{"formula": "Y2ZnSe4", "sg": "Fd-3m", "case": "Se on Zn's site, in the growth that favours it most", "xc": "r²SCAN+rVV10 with HSE06 band edges", "remark": "further charges may be stable", "defect formation enthalpy with the Fermi energy at midgap [eV]": 1.65}
{"formula": "tetragonal Ga3CuAs2Se2", "sg": "P-4m2", "case": "point defect V_Se, in the growth that favours it most", "xc": "r²SCAN with HSE06 band edges", "defect formation enthalpy with the Fermi energy at midgap [eV]": 2.47}
{"formula": "tetragonal Al2TeSe2", "sg": "I41md", "case": "point defect Te_Al, in the growth that favours it most", "xc": "r²SCAN+rVV10 with HSE06 band edges", "remark": "further charges may be stable", "defect formation enthalpy with the Fermi energy at midgap [eV]": 1.59}
{"formula": "cubic ErNaCs2Cl6", "sg": "Fm-3m", "case": "point defect Ba_Cs, in the growth that favours it most", "xc": "r²SCAN+rVV10 with HSE06 band edges", "remark": "further charges may be stable", "defect formation enthalpy with the Fermi energy at midgap [eV]": -0.91}
{"formula": "V2O3(SeO4)2", "sg": "C2/c", "case": "Co on V's site, in equilibrium with the phases into which the crystal would decompose", "xc": "r²SCAN with HSE06 band edges", "defect formation enthalpy with the Fermi energy at midgap [eV]": 1.36}
{"formula": "rhombohedral AlZnAsS", "sg": "R3m", "case": "point defect V_As, in the growth that favours it most", "xc": "r²SCAN with HSE06 band edges", "remark": "further charges may be stable", "defect formation enthalpy with the Fermi energy at midgap [eV]": 3.21}
{"formula": "orthorhombic Ag3PS4", "sg": "Pmn21", "case": "point defect N_S, site 2a at 0 0.08 0.6, in the growth that favours it most", "xc": "r²SCAN with HSE06 band edges", "defect formation enthalpy with the Fermi energy at midgap [eV]": 1.88}
{"formula": "CaAlO(BO3)", "sg": "Ccc2", "case": "Mg on Al's site, in the growth that favours it most", "xc": "r²SCAN with HSE06 band edges", "remark": "further charges may be stable", "defect formation enthalpy with the Fermi energy at midgap [eV]": 1.25}
{"formula": "hexagonal HfK2H6", "sg": "P-62m", "case": "point defect Sr_K, in equilibrium with the phases into which the crystal would decompose", "xc": "r²SCAN with HSE06 band edges", "remark": "further charges may be stable", "defect formation enthalpy with the Fermi energy at midgap [eV]": -0.59}
{"formula": "monoclinic InCuSrS3", "sg": "P21/m", "case": "point defect N_S, site 2e at 0.56 0.25 0.84, in the growth that favours it most", "xc": "r²SCAN with HSE06 band edges", "remark": "further charges may be stable", "defect formation enthalpy with the Fermi energy at midgap [eV]": 2.53}
{"formula": "cubic In2ZnS4", "sg": "Fd-3m", "case": "point defect Li_Zn, in the growth that favours it most", "xc": "r²SCAN with HSE06 band edges", "defect formation enthalpy with the Fermi energy at midgap [eV]": 0.34}
{"formula": "rhombohedral Y2Te3", "sg": "R-3m", "case": "point defect Hf_Y, in the growth that favours it most", "xc": "r²SCAN+rVV10 with HSE06 band edges", "remark": "further charges may be stable", "defect formation enthalpy with the Fermi energy at midgap [eV]": 0.60}
{"formula": "hexagonal LaHPo", "sg": "P-6m2", "case": "point defect Zr_La, in the growth that favours it most", "xc": "r²SCAN with HSE06 band edges", "defect formation enthalpy with the Fermi energy at midgap [eV]": 0.91}
{"formula": "CuAu-I-type GaSb0.5As0.5", "case": "point defect V_Ga, in the growth that favours it most", "xc": "r²SCAN+rVV10 with HSE06 band edges", "remark": "further charges may be stable", "defect formation enthalpy with the Fermi energy at midgap [eV]": 1.72}
{"formula": "trigonal Sc2CF2", "sg": "P-3m1", "case": "point defect O_F, in the growth that favours it most", "xc": "r²SCAN+rVV10 with HSE06 band edges", "remark": "further charges may be stable", "defect formation enthalpy with the Fermi energy at midgap [eV]": 1.23}
{"formula": "T-YTaO4", "sg": "I41/a", "case": "N on O's site, in the growth that favours it most", "xc": "r²SCAN with HSE06 band edges", "remark": "further charges may be stable", "defect formation enthalpy with the Fermi energy at midgap [eV]": 1.33}
{"formula": "orthorhombic Al2Ca5P6", "sg": "Pbam", "case": "point defect Si_P, site 4h at 0.01 0.41 0.5, in the growth that favours it most", "xc": "r²SCAN with HSE06 band edges", "defect formation enthalpy with the Fermi energy at midgap [eV]": 1.82}
{"formula": "triclinic MgGe2O5", "sg": "P-1", "case": "point defect Cl_O, site 2i at 0.31 0.36 0.62, in the growth that favours it most", "xc": "r²SCAN with HSE06 band edges", "defect formation enthalpy with the Fermi energy at midgap [eV]": 1.50}
{"formula": "orthorhombic Bi2SiO5", "sg": "Cmc21", "case": "point defect Sn_Bi, in the growth that favours it most", "xc": "r²SCAN with HSE06 band edges", "remark": "further charges may be stable", "defect formation enthalpy with the Fermi energy at midgap [eV]": 1.81}
{"formula": "tetragonal Nd4Na5Si4O16F", "sg": "I-4", "case": "point defect S_F, in the growth that favours it most", "xc": "r²SCAN with HSE06 band edges", "remark": "further charges may be stable", "defect formation enthalpy with the Fermi energy at midgap [eV]": 1.66}
{"formula": "cubic Zn4P6N12S", "sg": "I-43m", "case": "point defect Al_Zn, in equilibrium with the phases into which the crystal would decompose", "xc": "r²SCAN with HSE06 band edges", "defect formation enthalpy with the Fermi energy at midgap [eV]": 0.14}
{"formula": "tetradymite-type Bi2TeSe2", "case": "point defect V_Te, in the growth that favours it most", "xc": "r²SCAN+rVV10 with HSE06 band edges", "defect formation enthalpy with the Fermi energy at midgap [eV]": 1.08}
{"formula": "hexagonal CuLa3GeSe7", "sg": "P63", "case": "point defect V_Ge, in the growth that favours it most", "xc": "r²SCAN+rVV10 with HSE06 band edges", "defect formation enthalpy with the Fermi energy at midgap [eV]": 2.17}
{"formula": "monoclinic Al2Cu2TeSe3", "sg": "C2", "case": "point defect Co_Cu, in the growth that favours it most", "xc": "r²SCAN with HSE06 band edges", "remark": "further charges may be stable", "defect formation enthalpy with the Fermi energy at midgap [eV]": 0.61}